| crystal | space group | case | theory | work function [eV] |
|---|---|---|---|---|
| Sc$_{2}$MgZr (100) | #123 | terminated by a half-occupied layer of MgZr, with 2 Sc beneath | DFT (r2SCAN) | 3.4 |
| Mg$_{5}$Zn$_{6}$ (131) | #65 | - | DFT (r2SCAN) | 3.8 |